Computed values

| crystal | space group | case | theory | result |
|---|---|---|---|---|
| MnPd14Sb | P4/mmm | - | r2SCAN | modulus of the Mn atomic spin moment with SO coupling 4.23 Bohr magnetons |
| GeSiC2 | P-6m2 | at a pressure of 3 GPa | r2SCAN+D3(BJ) | lowest zone-center optical phonon frequency (negative if imaginary) 46.37 cm^-1; lattice thermal conductivity (κxx + κyy + κzz)/3 at 300 K 55.13 W/mK; phonon thermal conductivity perpendicular to the c-axis at 300 K 79.98 W/mK; c-axis lattice thermal conductivity at 300 K 5.446 W/mK; orientation-averaged phonon thermal conductivity at 300 K for isotopically pure material 58.23 W/mK |